DFT results

anti-bixbyite triberyllium diphosphide by hybrid DFT (HSE06) -> volume of the unit cell (Z = 16) 1051 Å³, volume per atom 13.14 Å³
Ag2O (P42/mnm) by MACE-MPA-0 (machine-learned potential) -> volume of the unit cell 99.99 Å³, number of formula units Z 2, volume per atom 16.67 Å³
Ti3IrN (Cmcm) by DFT (PBEsol) -> volume of the unit cell (Z = 4) 263.0 Å³, volume per atom 13.15 Å³
Pd6In2SnSb (P-6m2) by DFT (r2SCAN) -> volume of the unit cell 188.9 Å³, number of formula units Z 1
MoWRh4Cu2 (Cmmm) by DFT (PBEsol) (remark: doubtful: it relaxed to a cell whose proportions differ from the given one's by over 8%) -> volume of the unit cell 214.9 Å³, number of atoms in the cell 16
La3SnN (Pm-3m) by DFT (r2SCAN) -> volume of the unit cell (5 atoms) 133.5 Å³
cubic titanium(II) hydride by DFT (PBE) -> volume of the unit cell 86.72 Å³, number of formula units Z 4, volume per atom 7.227 Å³
SrPdCl6 (R-3) by DFT (PBEsol) -> volume of the unit cell (hexagonal axes) 598.1 Å³, number of formula units Z 3